Simulation summary

Q: What does r²SCAN give for Dy3WO6(BO3) (P6_3) (remark: signs depend on the cell's orientation)?
A: The lattice-mediated part of the Pockels coefficient r33 is 1.46 pm/V, the lattice-mediated part of the Pockels coefficient r13 is 0.24 pm/V, the lattice-mediated part of the Pockels coefficient r41 is -0.13 pm/V and the lattice-mediated part of the Pockels coefficient r51 is -0.05 pm/V.

Task: estimate the r2SCAN and r2SCAN+rVV10 result for Sr2MgBi2 (Cmc2_1) (remark: signs depend on the cell's orientation).
Answer: lattice-mediated part of the Pockels coefficient r23 1.15 pm/V, lattice-mediated part of the Pockels coefficient r42 0.29 pm/V, lattice-mediated part of the Pockels coefficient r33 -0.39 pm/V, lattice-mediated part of the Pockels coefficient r13 0.87 pm/V and lattice-mediated part of the Pockels coefficient r51 0.02 pm/V

Q: What does r2SCAN and r2SCAN+rVV10 give for In4SiS4 (Cc) (remark: signs depend on the cell's orientation)?
A: The lattice-mediated part of the Pockels coefficient r11 is -7.50 pm/V, the lattice-mediated part of the Pockels coefficient r31 is -6.96 pm/V, the lattice-mediated part of the Pockels coefficient r33 is -5.30 pm/V, the lattice-mediated part of the Pockels coefficient r21 is -3.88 pm/V, the lattice-mediated part of the Pockels coefficient r53 is -2.87 pm/V and the lattice-mediated part of the Pockels coefficient r42 is -1.86 pm/V.

Task: estimate the r²SCAN result for zinc-blende BP (F-43m) (remark: signs depend on the cell's orientation).
Answer: lattice-mediated part of the Pockels coefficient r41 -0.17 pm/V

Task: estimate the r²SCAN result for KZnBe3F9 (P-6c2) (remark: signs depend on the cell's orientation).
Answer: lattice-mediated part of the Pockels coefficient r22 -0.33 pm/V

Q: What does r²SCAN give for CsB3O5 (P2_12_12_1) (remark: signs depend on the cell's orientation)?
A: The lattice-mediated part of the Pockels coefficient r41 is 0.86 pm/V, the lattice-mediated part of the Pockels coefficient r63 is 0.85 pm/V and the lattice-mediated part of the Pockels coefficient r52 is 0.77 pm/V.

Q: What does r2SCAN and r2SCAN+rVV10 give for sulvanite Cu3NbTe4 (remark: signs depend on the cell's orientation)?
A: The lattice-mediated part of the Pockels coefficient r41 is -0.36 pm/V.

Q: What does r²SCAN give for CaNbO2N (Pmc2_1) (remark: signs depend on the cell's orientation)?
A: The lattice-mediated part of the Pockels coefficient r33 is 30.8 pm/V, the lattice-mediated part of the Pockels coefficient r51 is 12.7 pm/V, the lattice-mediated part of the Pockels coefficient r42 is 11.2 pm/V, the lattice-mediated part of the Pockels coefficient r23 is 9.76 pm/V and the lattice-mediated part of the Pockels coefficient r13 is 9.57 pm/V.

Q: What does r²SCAN give for La3SiO2N3 (Fmm2) (remark: signs depend on the cell's orientation)?
A: The lattice-mediated part of the Pockels coefficient r33 is -4.95 pm/V, the lattice-mediated part of the Pockels coefficient r13 is -2.26 pm/V, the lattice-mediated part of the Pockels coefficient r23 is -2.05 pm/V, the lattice-mediated part of the Pockels coefficient r42 is -1.70 pm/V and the lattice-mediated part of the Pockels coefficient r51 is -1.54 pm/V.

Q: What does r²SCAN give for Zn2SnSiAs4 (I-4) (remark: signs depend on the cell's orientation)?
A: The lattice-mediated part of the Pockels coefficient r41 is -0.59 pm/V, the lattice-mediated part of the Pockels coefficient r63 is -0.62 pm/V, the lattice-mediated part of the Pockels coefficient r51 is -0.04 pm/V and the lattice-mediated part of the Pockels coefficient r13 is -0.13 pm/V.

Task: estimate the r2SCAN and r2SCAN+rVV10 result for Cs2Ag2ZrTe4 (C222) (remark: signs depend on the cell's orientation).
Answer: lattice-mediated part of the Pockels coefficient r41 0.15 pm/V, lattice-mediated part of the Pockels coefficient r52 0.07 pm/V and lattice-mediated part of the Pockels coefficient r63 0.59 pm/V